| crystal | space group | theory | ΔE_hull [meV per atom] | crystal binding energy relative to isolated atoms [eV atom⁻¹] | DOS at EF [per eV per atom] | γ_bare [mJ/(mol K²)] | crystallographic density Dx [g/cc] | ΔHf (incl. SOC) [eV atom⁻¹] |
|---|---|---|---|---|---|---|---|---|
| GaBi2 | P6/mmm | r2SCAN+rVV10 | 216 | 2.49 | 0.47 | 3.30 | 9.36 | 0.228 |
| TiV8W3 | P3m1 | r2SCAN meta-GGA | 7 | 5.54 | 0.53 | 15.0 | 9.82 | -0.035 |
| Ni2Sn2Sb | P2_1/m | r2SCAN meta-GGA | 145 | 3.73 | 0.40 | 4.70 | 8.41 | -0.053 |
| CaPdAuSn | F-43m | r2SCAN meta-GGA | 119 | 3.84 | 0.38 | 3.60 | 9.51 | -0.618 |